First-principles data

Compound, Space group, Method, p-type limit of E_F − E_V [eV], n-type doping limit below the CBM [eV]
monoclinic CdAg2SiSe3S, #8, r²SCAN+rVV10 with HSE06 band edges, 0.17, 0.61